First-principles data

crystal, theory, remark, result, lab value
AgLaOS(102) (P4/nmm) covered by InGaAs2(100) (P-4m2) [zincblende (110)], r2SCAN+rVV10 with HSE06 band edges, -, valence band offset of InGaAs2 with respect to AgLaOS 1.22 eV; conduction band offset of InGaAs2 with respect to AgLaOS -0.61 eV, -
Rb2S3(010) (Cmc21) covered by MnSe(100) (Fm-3m), r2SCAN+rVV10 with HSE06 band edges, -, valence band offset of MnSe with respect to Rb2S3 1.26 eV; conduction band offset of MnSe with respect to Rb2S3 1.06 eV, -
BaZrN2(001) (P4/nmm) covered by Ag2BaGeS4(001) (I-42m), r2SCAN+rVV10 with HSE06 band edges, -, valence band offset of Ag2BaGeS4 with respect to BaZrN2 -1.58 eV; conduction band offset of Ag2BaGeS4 with respect to BaZrN2 -1.94 eV, -
F-43m ZnS(111)A on P63/m Si3N4(0001), r2SCAN+rVV10 with HSE06 band edges, -, valence band offset of ZnS with respect to Si3N4 -1.06 eV; conduction band offset of ZnS with respect to Si3N4 -3.45 eV, -
SrBi2Ta2O9(100) (Cmc21) covered by Ar(100) (Fm-3m), r2SCAN+rVV10 with HSE06 band edges, -, valence band offset of Ar with respect to SrBi2Ta2O9 -2.63 eV; conduction band offset of Ar with respect to SrBi2Ta2O9 4.05 eV, -
Cmcm TlI(010) on Pm-3m LaAlO3(110), r2SCAN+rVV10 with HSE06 band edges, -, valence band offset of TlI with respect to LaAlO3 1.93 eV; conduction band offset of TlI with respect to LaAlO3 -0.688 eV, -
BiS2(10-1) (C2/m) covered by BaTiO3(100) (P4mm), r2SCAN+rVV10 with HSE06 band edges, -, valence band offset of BaTiO3 with respect to BiS2 -1.78 eV, -
"Ga2AsP(100) (P-4m2) [zincblende (110)] covered by AlAs(110) (F-43m), coincidence cell 3", r2SCAN+rVV10 with dielectric-dependent hybrid r2SCAN band edges, this method missed its lab check, valence band offset of AlAs with respect to Ga2AsP -0.42 eV; conduction band offset of AlAs with respect to Ga2AsP -0.03 eV, -
ScN(100) (Fm-3m) covered by HfO2(100) (Pca21), r2SCAN+rVV10 with HSE06 band edges, -, valence band offset of HfO2 with respect to ScN -2.68 eV; conduction band offset of HfO2 with respect to ScN 2.44 eV, -
"CuGaSe2(103) (I-42d) covered by AgInS2(103) (I-42d), coincidence cell 3", r2SCAN+rVV10 with HSE06 band edges, not checked against measurements, valence band offset of AgInS2 with respect to CuGaSe2 -0.59 eV; conduction band offset of AgInS2 with respect to CuGaSe2 -0.50 eV, -
YCrO3(110) (Pnma) covered by WS2(0001) (P63/mmc), r2SCAN+rVV10 with HSE06 band edges, -, valence band offset of WS2 with respect to YCrO3 1.41 eV; conduction band offset of WS2 with respect to YCrO3 -1.52 eV, -
Ge(110) (Fd-3m) covered by InGaP2(100) (P-4m2) [zincblende (110)], r2SCAN+rVV10 with dielectric-dependent hybrid r2SCAN band edges, not checked against measurements, valence band offset of InGaP2 with respect to Ge -0.96 eV; conduction band offset of InGaP2 with respect to Ge 0.32 eV, -
F-43m YNiBi(110) on I-42d AgGaTe2(101), r2SCAN+rVV10 with HSE06 band edges, -, valence band offset of YNiBi with respect to AgGaTe2 0.696 eV; conduction band offset of YNiBi with respect to AgGaTe2 -0.143 eV, -
WS2(0001) (P63/mmc) covered by AlN(0001)A (P63mc), r2SCAN+rVV10 with HSE06 band edges, -, valence band offset of AlN with respect to WS2 -0.61 eV; conduction band offset of AlN with respect to WS2 3.53 eV, -
BaTiO3(100) (Amm2) covered by SrO(100) (Fm-3m), r2SCAN+rVV10 with HSE06 band edges, -, valence band offset of SrO with respect to BaTiO3 0.221 eV; conduction band offset of SrO with respect to BaTiO3 1.48 eV, -
CuInSe2(110) (I-42d) covered by LaScO3(001) (Pnma), r2SCAN+rVV10 with HSE06 band edges, -, valence band offset of LaScO3 with respect to CuInSe2 -2.18 eV; conduction band offset of LaScO3 with respect to CuInSe2 2.92 eV, -
"P42/nmc HfO2(101) on Fd-3m Ge(111), fit 2", r2SCAN+rVV10 with HSE06 band edges, -, valence band offset of HfO2 with respect to Ge -4.17 eV; conduction band offset of HfO2 with respect to Ge 1.47 eV, "the interface of Ge with HfO2: valence band offset 3 eV (Ge's edge is the higher, film, oxide grown by MOCVD, internal photoemission), conduction band offset 2.2 eV (HfO2's edge is the higher, film, oxide grown by MBE, internal photoemission)"
BN(0001) (P63/mmc) covered by BaAgSb(0001) (P63/mmc), r2SCAN+rVV10 with HSE06 band edges, -, valence band offset of BaAgSb with respect to BN 5.32 eV; conduction band offset of BaAgSb with respect to BN 0.16 eV, -
P21/m Bi2In4S9(100) on Fm-3m NaCl(100), r2SCAN+rVV10 with HSE06 band edges, -, valence band offset of Bi2In4S9 with respect to NaCl 0.71 eV; conduction band offset of Bi2In4S9 with respect to NaCl -3.67 eV, -
F-43m AlP(110) on P21/m HfSe3(001), r2SCAN+rVV10 with HSE06 band edges, -, valence band offset of AlP with respect to HfSe3 0.329 eV; conduction band offset of AlP with respect to HfSe3 1.77 eV, -
"P4mm BaTiO3(100) on R-3m SrCN2(01-12), fit 2", r2SCAN+rVV10 with HSE06 band edges, -, valence band offset of BaTiO3 with respect to SrCN2 -1.03 eV; conduction band offset of BaTiO3 with respect to SrCN2 -2.15 eV, -
I4/mmm SnF4(001) on P63/mmc MoSe2(0001), r2SCAN+rVV10 with HSE06 band edges, -, valence band offset of SnF4 with respect to MoSe2 -5.60 eV; conduction band offset of SnF4 with respect to MoSe2 -1.46 eV, -
SrSe(100) (Fm-3m) covered by ZrSe3(001) (P21/m), r2SCAN+rVV10 with HSE06 band edges, -, valence band offset of ZrSe3 with respect to SrSe -0.43 eV; conduction band offset of ZrSe3 with respect to SrSe -2.42 eV, -
BP(110) (F-43m) covered by MgSc2S4(110) (Fd-3m), r2SCAN+rVV10 with HSE06 band edges, -, valence band offset of MgSc2S4 with respect to BP -0.85 eV; conduction band offset of MgSc2S4 with respect to BP -0.20 eV, -